Simulation summary

At the DFT-PBEsol level, TeS (#186) shows a volume of 38.5 Å^3/atom.

According to rVV10, HfZrSe2Te2 (Pm) has a volume of 28.9 Å^3/atom.

According to CHGNet 0.3.0 (machine-learned potential), PdPt2Si4 (R-3m) (-0.8% biaxial strain in the (0001) plane) has a volume of 15.8 Å^3/atom.

According to r2SCAN+rVV10, Na2CdBr4 (#65) has a volume of 28.2 Å^3/atom.

At the PET-OMat-S (machine-learned potential) level, UCoSn5 (#123) shows a volume of 22.9 Å^3/atom.

At the DFT-HSE06 level, La2LuScO6 (#14) shows a volume of 14.0 Å^3/atom.

According to r2SCAN+rVV10, C15H18O2 (#2) has a volume of 9.0 Å^3/atom.

According to r2SCAN+rVV10, ordered Ba0.5Sr0.5Al (#63) has a volume of 39.5 Å^3/atom.

According to MACE-MPA-0+D3(BJ) (machine-learned potential), B2Se3 (#152) has a volume of 21.3 Å^3/atom.

At the DFT-r2SCAN level, Dy6IrSe5 (C2/m) shows a volume of 24.5 Å^3/atom.

At the DFT-PBEsol level, GaSb-I ((110) in-plane biaxial strain of +1.5%) shows a volume of 29.2 Å^3/atom.

At the DFT-r2SCAN level, La2Rh4PdBi3 (#115) shows a volume of 22.1 Å^3/atom.

At the r2SCAN+rVV10 level, Rb3AgMg2Cl8 (#164) shows a volume of 29.2 Å^3/atom.

According to DFT-r2SCAN, CaCu2As2 (#139) has a volume of 17.8 Å^3/atom.

At the rVV10 level, Sr2TeBr2 (R-3m) (+0.75% uniaxial strain along [0001]) shows a volume of 37.1 Å^3/atom.

According to DFT-r2SCAN, CrZn5 (#65) has a volume of 14.2 Å^3/atom.